First-principles data

| compound | space group | case | functional | remark | result |
|---|---|---|---|---|---|
| monoclinic Cu2CdSnSTe3 | Cm, monoclinic | at 0.5 GPa | MACE-MPA-0 (machine-learned potential) | - | lowest ω_opt(Γ) (< 0 if imaginary) 44.67 cm-1 |
| triclinic W7Mo4Cr | P1, triclinic | - | DFT-r2SCAN | - | average atomic basin volume of tungsten from Bader analysis 16.5 Å3; average atomic basin volume of molybdenum from Bader analysis 15.0 Å3; average atomic basin volume of chromium from Bader analysis 11.7 Å3 |
| Sc2MgGa3 | Fmmm | - | DFT-r2SCAN | - | mean atoms-in-molecules (AIM) charge on Sc 1.32 e; mean atoms-in-molecules (AIM) charge on Mg 1.45 e; mean atoms-in-molecules (AIM) charge on Ga -1.37 e |
| Ba8Au2S | C2/m | - | DFT-r2SCAN | - | calculated E_g^SOC 0.00 eV |
| rhombohedral ordered In0.2Ga0.8P | R3m, rhombohedral | - | DFT-PBEsol | - | elastic tensor component C13 40.05 GPa; elastic tensor component C33 165.3 GPa; elastic tensor component C44 41.26 GPa; Poisson's ratio (Hill) 0.254; empirically estimated Vickers hardness 7.086 GPa; speed of sound (longitudinal, polycrystalline) 5.747 km s⁻¹ |
| triclinic C20H24CdCl2N8 | P-1, triclinic | - | r2SCAN+rVV10 | - | mean atoms-in-molecules (AIM) charge on Cd 1.26 e; mean atoms-in-molecules (AIM) charge on C 0.30 e; mean atoms-in-molecules (AIM) charge on N -1.30 e; mean atoms-in-molecules (AIM) charge on H 0.20 e; mean atoms-in-molecules (AIM) charge on Cl -0.73 e |
| tetragonal Sr2GaNbO6 | I4/m, tetragonal | substitutional N on the O site, Wyck. 4e, frac. coords 0 0 0.25, defect's lowest-energy growth limit | r2SCAN with HSE06 band edges | - | formation energy ΔE_f with the Fermi level at the center of the bandgap 1.68 eV |
| orthorhombic BaZnF4 | Pnma, orthorhombic | - | DFT-r2SCAN | - | modulus of rigidity 27.1 GPa; Young's modulus E 70.4 GPa; Poisson's ratio 0.30; mass density 5.23 g/cc; K 55.0 GPa; universal elastic anisotropy (A_U) 0.77 |
| triclinic BiMn2SnO6 | P1, triclinic | - | r2SCAN+U shifted to the HSE06 gap | - | calculated absorption edge offset above E_g 0.04 eV; direct absorption onset at α = 10 μm⁻¹ 2.92 eV; α at 589 nm (direct transitions only) 0.00 per μm; ideal solar cell efficiency for a 0.5 μm thick absorber with direct absorption only 8.9 % |
| orthorhombic K3LiP2O7 | C222_1, orthorhombic | - | DFT-r2SCAN | signs depend on the cell's orientation | ionic Pockels coefficient r41 0.31 pm/V; ionic Pockels coefficient r52 -0.17 pm/V; ionic Pockels coefficient r63 0.18 pm/V |
| rhombohedral ordered SnSe1.5Te0.5 | R3m, rhombohedral | - | r2SCAN+rVV10 | - | formation energy per atom -0.13 eV/atom |
| orthorhombic In2TiO5(100) | Pnma, orthorhombic | O termination above In, O, O and InTi | DFT-r2SCAN | - | energy of occupied surface states above the valence band maximum 0.78 eV; isotropic surface stress f (tensile positive) 1.4 N/m |
| triclinic CeAg2ZnF8 | P-1, triclinic | - | DFT-r2SCAN | - | mean atoms-in-molecules (AIM) charge on Ag 0.85 e; mean atoms-in-molecules (AIM) charge on Ce 2.64 e; mean atoms-in-molecules (AIM) charge on Zn 1.51 e; mean atoms-in-molecules (AIM) charge on F -0.73 e |
| trigonal HfP2O6F2 | P-3m1, trigonal | p-type conduction | HSE06+SOC | - | thermoelectric power at 600 K and a carrier density of 1e+18 cm⁻³ 713 uV/K; thermoelectric power at 600 K and a carrier density of 1e+19 cm⁻³ 515 uV/K; thermoelectric power at 600 K and a carrier density of 1e+20 cm⁻³ 317 uV/K; thermoelectric power at 600 K and a carrier density of 1e+21 cm⁻³ 124 uV/K |
| orthorhombic Sc3Mo3Ru10B4 | Amm2, orthorhombic | - | DFT-r2SCAN | - | plasma energy 2.56 eV; root mean square (RMS) electron velocity on the Fermi surface 3.35 ×10⁵ m/s; product of electrical resistivity ρ and carrier mean free path λ 26.8 ×10⁻¹⁶ Ω m²; minimum plasma energy ħω_p 1.73 eV; Drude plasma energy (maximum over directions) 3.61 eV; best-axis ρλ 14.3 ×10⁻¹⁶ Ω m² |
| tetragonal CdHfN2 | I4_1/amd, tetragonal | - | WC | - | lowest ω_opt(Γ) (< 0 if imaginary) -52.71 cm-1 |